Computed values

Ti3S3Se2Te [No. 146], ε_[0001] = +3.6%, uniaxial by r2SCAN+D3(BJ) (remark: without LO-TO splitting) -> highest optical phonon frequency at Γ 364 cm^-1
TaTi2CN2 [No. 164] by DFT (r2SCAN) -> volume per atom 10.1 Å3/atom
ZnBaF5 [No. 71] by hybrid DFT (HSE06) -> largest absolute integrated magnetization in any Zn atomic sphere 0.33 μ_B, largest absolute integrated magnetization in any F atomic sphere 0.21 μ_B
Mo5Nb3 [No. 65] by DFT (LDA) -> density of electronic states g(E) within roughly 0.2 eV on either side of the Fermi level 0.563 states/eV per atom
HgAg2SiSTe3 [No. 8] by DFT (PBEsol) -> lowest zone-center optical phonon frequency (negative if imaginary) 23.28 cm^-1
MoW3 [No. 166] by DFT (r2SCAN) -> resistivity–mean free path product along the worst axis 8.43 ×10⁻¹⁶ Ω m²
LuBiO3 [Pnma], interstitial H by r2SCAN with HSE06 band edges -> transition level ε(+/−) measured from the VBM 2.54 eV, transition level ε(+/−) measured down from the CBM 1.42 eV
monoclinic Ga4GeO8(001)/post-perovskite CaPtO3(011) by r2SCAN+rVV10 -> interfacial work of separation 2.44 J/m2, shortest distance across the interface 1.91 Å, interface dipole potential 0.70 eV